Within Boltzmann equation in r2SCAN+rVV10, with Hg's mass set to 65.4, HgZnS2 (P-4m2) (temperature: 300, mass of: Hg, mass: 65.4) is found to have a coherence fraction κC/(κP + κC) at 300 K from r2SCAN BTE calculations with one element's mass modified of 4.89 %, a four-phonon scattering fraction for heat-carrying modes at 300 K from the Boltzmann transport equation with r2SCAN and an altered atomic mass for one element of 40.5 %, a κ-weighted median phonon MFP at 300 K with mass substitution on one element (Boltzmann transport, r2SCAN meta-GGA) of 10.9 nm, a BTE-calculated LTC along the a axis at 300 K using r2SCAN with one element assigned a different mass of 3.06 W/m·K, a b-axis lattice thermal conductivity at 300 K (BTE, r2SCAN) with the atomic mass of one element changed of 3.06 W/m·K and a c-axis lattice thermal conductivity at 300 K from the Boltzmann transport equation in r2SCAN with the atomic mass of one element altered of 2.14 W/m·K.